First-principles data

Formula	Symmetry	Case	Functional	a-axis κph within one 100 nm crystallite [W/(m·K)]	Lattice thermal conductivity along the b axis within a single 100 nm grain [W/(m·K)]	c-axis κph within one 100 nm crystallite [W/(m·K)]
barium yttrium indium sulfide Ba2YInS5	#36	300 K	r2SCAN+rVV10	2.9	0.79	1.1
B5LaO9	#14	600 K	r²SCAN	2.5	1.6	2.2
AsNSr2Zn	#11	300 K	r²SCAN	2.2	4.0	1.8
Ba2FO3Sc	#107	300 K	r²SCAN	3.4	3.4	1.6
mercury neptunium oxide Hg2NpO4	#2	300 K	r2SCAN+rVV10	4.0	1.5	2.4
CGa4O4	#36	300 K	r²SCAN	11	5.2	7.3
strontium niobium oxide SrNb8O14	#55	300 K	r²SCAN	2.0	2.2	3.6
Sc2Se3	R-3	at 300 K	r²SCAN	3.1	3.1	2.1
calcium gallium nitride Ca3Ga2N4	#12	300 K	r²SCAN	4.8	8.2	4.7
bismuth scandium sulfide BiSc3S6	#11	600 K	r²SCAN	0.65	1.3	0.91
tin niobium molybdenum oxide SnNbMoO6	#102	300 K	r2SCAN+U	11	11	11
wurtzite-stannite Cu2MnS4Si	-	600 K	r²SCAN	1.4	1.2	1.5